First-principles data

Formula, Space group, Case, Theory, Remark, Result
Sn2VSe6, "P-31m, #162", -, PBEsol+DMFT, -, largest paramagnetic-state d-shell local moment at long times 0.661 μ_B; largest equal-time local magnetic moment of any d shell 1.943 μ_B; quasiparticle mass enhancement 1.390
Hf3Se2, I4/mmm, -, rVV10, -, average volume per atom 22.0 Å³ per atom
Rh5GeB2, "Immm, #71", -, r2SCAN, -, average Bader volume of Rh 14.3 Å³; average Bader volume of Ge 14.3 Å³; average Bader volume of B 6.4 Å³
Mo15Se19, "R-3c, #167", -, r2SCAN, -, density of states at the Fermi level 0.49 per eV per atom
Ni9ZrSb2, "P4/mmm, #123", -, r2SCAN, -, average Zr Bader charge 1.58 e; average Ni Bader charge -0.24 e; average Sb Bader charge 0.28 e
HfSiO4, "I4_1/amd, #141", complex of a B substitutional on Si and a P substitutional on Si, HSE06, some electrons of B_Si–P_Si(-4) may be the host's own; B_Si–P_Si(-4) may not be converged, metastable (4-/3-) transition level above the valence band 5.92 eV; metastable (4-/3-) transition level below the conduction band 1.32 eV
RbK2Bi, Fm-3m, -, r2SCAN+rVV10, -, E_hull 0.0 meV/atom; atomization energy per atom 1.83 eV atom⁻¹; ρ 3.89 g/cm3; formation energy with SOC -0.506 eV atom⁻¹
ZrSrP2O8, "C2/m, #12", in the SrZrAs2O8 lattice, r2SCAN, -, average high-frequency dielectric constant 2.854; directionally averaged long-wavelength refractive index 1.690